At the r2SCAN shifted to the HSE06 gap+SOC level, C12H12BiCl3N2 [No. 2] shows a refractive index at 589 nm (at 37° from c) of 1.77, a refractive index at 589 nm (at 38° from b) of 1.95 and a refractive index at 589 nm (at 57° from a) of 1.98.
At the DFT-r2SCAN level, Sr2YAlS5 [No. 36] (at 300 K) shows a median free path (heat carriers) of 19 nm, a median speed (heat carriers) of 2.4 km/s and a median lifetime (heat carriers) of 7.6 ps.
At the r2SCAN+rVV10 level, C18H16BrFO2 [No. 1] shows an electrons per atom (filled shells, Br 4p) of 5.0, a band centre from the valence band top (filled shells, Br 4p) of -2.12 eV, an electrons per atom (filled shells, F 2p) of 5.3 and a band centre from the valence band top (filled shells, F 2p) of -4.75 eV.
At the r2SCAN+U level, NiCo2SiO4 [No. 8] (at 300 K) shows a lattice thermal conductivity (a) of 6.5 W/(m K), a lattice thermal conductivity (b) of 10 W/(m K) and a lattice thermal conductivity (c) of 7.0 W/(m K).
At the AMSET without the carriers' screening of phonons (r2SCAN's bands fitted to HSE06's, with spin-orbit coupling) level, Ba2AuBi [No. 225] (temperature: 300, bands: hse06, carriers: holes, doping: 19) shows a Seebeck coefficient with 10¹⁹ holes per cm³ at 300 K by AMSET of 267 μV/K, a peak power factor with holes at 300 K by AMSET of 32.5 μW/(cm K²), a peak power factor with holes at 300 K by AMSET along the best axis of 32.5 μW/(cm K²), a ratio of the best axis's peak power factor with holes at 300 K by AMSET to the worst axis's at that doping of 1.0 and a peak figure of merit with holes at 300 K for an assumed lattice of 0.65.
According to DFT-r2SCAN, SrCaSn2O6 [No. 26] has an electron Frohlich coupling of 1.80, an electron polaron binding of 115 meV, an electron polaron mass of 0.56 m_e, a hole Frohlich coupling of 4.56, a hole polaron binding of 304 meV and a hole polaron mass of 8.2 m_e.
According to HSE06 with r2SCAN's spin-orbit shift, a bilayer with WSTe on top of HfSe2 (remark: unreliable, as it has next to no gap) has a calculated lower sheet's gap of 1.132 eV and a calculated upper sheet's gap of 1.649 eV.
At the r2SCAN+U level, CdMnO2Cl [No. 11] shows a field gradient Vzz (Cl) of 3.65 ×10²¹ V/m², a field gradient's asymmetry (Cl) of 0.86, a quadrupole coupling size (Cl) of 7.22 MHz and a highest NQR line (Cl) of 4.03 MHz.